Simulation summary

Task: estimate the AMSET without the carriers' screening of phonons (r2SCAN's bands fitted to HSE06's, with spin-orbit coupling) result for NaLiAg6Ni2Pd2O12 (space group R3) (temperature: 600, bands: hse06, carriers: electrons, doping: 19).
Answer: Seebeck coefficient with 10¹⁹ electrons per cm³ at 600 K by AMSET -507 μV/K, peak power factor with electrons at 600 K by AMSET 41.8 μW/(cm K²), peak power factor with electrons at 600 K by AMSET along the best axis 57.4 μW/(cm K²), ratio of the best axis's peak power factor with electrons at 600 K by AMSET to the worst axis's at that doping 5.3 and peak figure of merit with electrons at 600 K for an assumed lattice 1.40

Task: estimate the HSE06 + spin-orbit coupling result for GaAl$_2$Te$_3$ (space group #12).
Answer: undoped conductivity over relaxation time (best conducting, 900 K) 9.2e-05 ×10¹⁸ per Ω m s, undoped conductivity over relaxation time (second, 900 K) 6.7e-05 ×10¹⁸ per Ω m s and undoped conductivity over relaxation time (third, 900 K) 5.8e-05 ×10¹⁸ per Ω m s

Task: estimate the HSE06 hybrid DFT result for interstitial Ga (Ga$_\text{i}$) in calcium selenogallate (space group #97) (remark: further charges may be stable).
Answer: transition level above valence band (+3/+1) 0.24 eV, transition level below conduction band (+3/+1) 2.39 eV, transition level above valence band (+1/0) 2.60 eV and transition level below conduction band (+1/0) 0.02 eV

Q: What does HSE06 hybrid DFT give for Cs2K3IrO6 (space group C2/m)?
A: The calculated least direct gap is 1.34 eV.

Q: What does r2SCAN meta-GGA give for YCuS$_2$ (space group #156)?
A: The mean on site force constant (Y) is 143 N/m, the mean on site force constant (Cu) is 51 N/m and the mean on site force constant (S) is 126 N/m.

Task: estimate the r2SCAN+rVV10 result for PdSnS$_3$ (space group #12).
Answer: electron density of states mass 0.82 m_e, effective density of conduction states at 300 K 1.9e+19 per cm³, distance to the next conduction band 0.23 eV, hole mass 1.2 m_e, hole density of states mass 1.4 m_e and effective density of valence states at 300 K 4.4e+19 per cm³

Task: estimate the r2SCAN+U result for Na$_3$TiV$_3$O$_8$ (space group #12).
Answer: magnetisation 0.14 T

Q: What does r2SCAN meta-GGA give for ScMgHf$_2$ (space group #99)?
A: The states at the Fermi level is 0.72 per eV per atom.

Task: estimate the r2SCANh result for Be16Ge15CAs32 (space group P-4).
Answer: density 4.90 g/cm³ and energy above competing phases 46 meV/atom

Q: What does HSE06 hybrid DFT give for NaSr3UO6 (space group R-3c)?
A: The sizes of the largest moments within atomic spheres (U) is 0.87 μB.

Q: What does r2SCAN meta-GGA give for InP3O9 (space group Cc)?
A: The elastic constant (C46) is 3.1 GPa.

Task: estimate the Hartree-Fock result for Ga$_4$SnSb$_2$Te (space group #121).
Answer: volume 31.0 Å³ per atom

Task: estimate the r2SCAN meta-GGA result for TaNb$_4$Se$_2$S$_2$ (space group #12).
Answer: states at the Fermi level per eV per atom of its element (Ta 5d) 0.33, states at the Fermi level per eV per atom of its element (Nb 4d) 0.76, states at the Fermi level per eV per atom of its element (Se 4p) 0.11 and states at the Fermi level per eV per atom of its element (S 3p) 0.097

Task: estimate the r2SCAN+rVV10 with HSE06 band edges result for a P6$_3$/mmc Ru(10-10)/Fmmm Cs$_2$P$_3$(111) stack (remark: this method failed a lab check: a barrier's change between two metals on one substrate).
Answer: electron barrier 0.53 eV and hole barrier 0.86 eV

Q: What does r2SCAN+rVV10 give for La5P4S (space group I4/mmm)?
A: The mean Bader basin volume (La) is 22.4 Å³, the mean Bader basin volume (P) is 32.5 Å³ and the mean Bader basin volume (S) is 29.7 Å³.

Task: estimate the r2SCAN+rVV10 result for BiHgO$_2$Br (space group #11).
Answer: field gradient Vzz (Bi) -41.3 ×10²¹ V/m², field gradient's asymmetry (Bi) 0.46, quadrupole coupling size (Bi) 422 MHz, highest NQR line (Bi) 69.1 MHz, field gradient Vzz (Br) 26.1 ×10²¹ V/m² and field gradient's asymmetry (Br) 0.12